{"compound": "Cd₄ZnS₂Se₃", "space_group": "R3m, No. 160", "system": "under biaxial strain of +2% in the (0001) plane", "method": "r2SCAN", "remark": "without LO-TO splitting", "top optical phonon [cm-1]": 290}
{"compound": "TaPd", "space_group": "P4/mmm", "method": "LDA", "remark": "without LO-TO splitting", "top optical phonon [cm-1]": 188}
{"compound": "CuAlTeS", "space_group": "Cc", "method": "r2SCAN", "remark": "without LO-TO splitting", "top optical phonon [cm-1]": 413}
{"compound": "rhombohedral perovskite cesium germanium iodide", "method": "r²SCAN+rVV10", "remark": "without LO-TO splitting", "top optical phonon [cm-1]": 134}
{"compound": "lithium hydrazinium fluoroberyllate", "space_group": "Pna2₁, No. 33", "method": "r2SCAN", "remark": "without LO-TO splitting", "top optical phonon [cm-1]": 3511}
{"compound": "Ti3AuN", "space_group": "Pm-3m", "method": "HISS", "remark": "doubtful: the cells may be in different spin or electronic states, so their differences needn't come from the stated change; without LO-TO splitting", "top optical phonon [cm-1]": 661}
{"compound": "CdSbS₂Br", "space_group": "C2/m, No. 12", "method": "r²SCAN+rVV10", "remark": "without LO-TO splitting", "top optical phonon [cm-1]": 321}
{"compound": "zinc metastannate", "space_group": "Pnma, No. 62", "method": "r2SCAN", "remark": "has imaginary modes; without LO-TO splitting", "top optical phonon [cm-1]": 706}
{"compound": "Gd3AlC", "space_group": "Pm-3m", "method": "r2SCAN", "remark": "without LO-TO splitting", "top optical phonon [cm-1]": 270}
{"compound": "indium(I) chloride", "space_group": "P6₃/mmc, No. 194", "method": "HSE06", "remark": "without LO-TO splitting", "top optical phonon [cm-1]": 77}
{"compound": "Hf2TiGeC4", "space_group": "P3m1", "method": "r2SCAN", "remark": "without LO-TO splitting", "top optical phonon [cm-1]": 755}
{"compound": "Cd5ZnSSe5", "space_group": "R3", "method": "PBEsol", "remark": "without LO-TO splitting", "top optical phonon [cm-1]": 271}
{"compound": "Fe3TeO8", "space_group": "P2", "method": "r²SCAN+U", "remark": "without LO-TO splitting", "top optical phonon [cm-1]": 732}
{"compound": "Ga₃InP₃As", "space_group": "Amm2, No. 38", "system": "-0.5% [001] uniaxial strain", "method": "HSE06", "remark": "without LO-TO splitting", "top optical phonon [cm-1]": 366}
{"compound": "Ta₂Cr₂C₃", "space_group": "C2/m, No. 12", "method": "r2SCAN", "remark": "without LO-TO splitting", "top optical phonon [cm-1]": 764}
{"compound": "stillwellite-type BaBAsO₅", "method": "r2SCAN", "remark": "without LO-TO splitting", "top optical phonon [cm-1]": 1119}